compound	space group	functional	result
Na₃AcBi₂Se₄S₂	C2/m, #12	r²SCAN	cell volume (24 atoms) 649.9 Å³
lithium indium fluoride LiInF₄	Cmmm, #65	r²SCAN	unit cell volume (Z = 2) 144.3 Å³
intermetallic Cu₄Zn₃Ga	Im3̄m, #229	r²SCAN	unit-cell volume (Z = 2) 201.0 Å³
iron iridium nickel germanide FeIr₂Ni₄Ge	P4/mmm, #123	MACE-MPA-0 (machine-learned potential)	unit-cell volume 98.90 Å³; number of atoms in the cell 8
MoB2	R-3m	vdW-DF3-opt2	volume of the unit cell (hexagonal axes) 85.59 Å³; number of formula units Z 3
intermetallic Y₃Cu₂	P6₃/m, #176	MACE-MPA-0 (machine-learned potential)	unit cell volume (10 atoms) 242.1 Å³
intermetallic Au₃Pd₂In	P6̄m2, #187	optB88-vdW	volume of the conventional unit cell 108.0 Å³; number of formula units Z 1; volume per atom 18.01 Å³
FrPtCl₅F	Cm, #8	GGA-PBEsol	volume of the conventional unit cell (16 atoms) 437.0 Å³; volume per atom 27.31 Å³
TaAg5	C2/m	r²SCAN	unit-cell volume 206.4 Å³; number of formula units Z 2
cadmium mercury selenide CdHgSe₂	P4̄m2, #115	PBEsol+D3(BJ)	cell volume V 219.1 Å³; number of atoms in the cell 8
palladium boride Pd₃B	Pnma, #62	PET-MAD-S 1.6 (machine-learned potential)	cell volume V 204.5 Å³; number of atoms in the cell 16
paraelectric hexagonal YMnO₃	P6₃/mmc, #194	r²SCAN	unit cell volume 124.2 Å³; number of formula units Z 2
Zr₃Po₃Cl₁₄	P1, #1	HSE06+D3	unit-cell volume 599.2 Å³; number of atoms in the cell 20
Pb3Zn3Se5Te	P3m1	SevenNet-0 (machine-learned potential)	cell volume 379.1 Å³; number of atoms in the cell 12
gallium indium fluoride GaInF₄	C2/c, #15	HSE03+SOC	unit cell volume 358.8 Å³; number of formula units Z 4
potassium yttrium uranium sulfide K₄Y₃U₂S₁₀	R3̄m, #166	r²SCAN	volume of the unit cell (hexagonal axes) 1526 Å³; number of atoms in the cell 57; volume per atom 26.77 Å³
iron tantalum oxide FeTaO₄	P2/c, #13	r²SCAN+U	unit cell volume 131.3 Å³; number of formula units Z 2
Hf2SnSiO8	I-4m2	DFT-LDA	unit cell volume (24 atoms) 278.0 Å³
GaAl₃PSb₃	Cm, #8	DFT-LDA	cell volume V 420.8 Å³; number of formula units Z 2; volume per atom 26.30 Å³
Hf₂ZrGeO₈	Pm, #6	r²SCAN	unit cell volume (12 atoms) 230.6 Å³
intermetallic Cu₂Al₃	P3̄m1, #164	DFT-LDA	unit cell volume (Z = 1) 70.12 Å³
lanthanum yttrium indium oxide LaYIn₂O₆	P3m1, #156	MACE-MPA-0 (machine-learned potential)	unit cell volume 140.0 Å³; number of atoms in the cell 10
intermetallic V₆PdPt	Pm3̄, #200	GGA-PBEsol	unit-cell volume 107.3 Å³; number of atoms in the cell 8; volume per atom 13.41 Å³
intermetallic CuZn₃Ga	Cmcm, #63	GGA-PBEsol	unit cell volume 281.7 Å³; number of atoms in the cell 20; volume per atom 14.09 Å³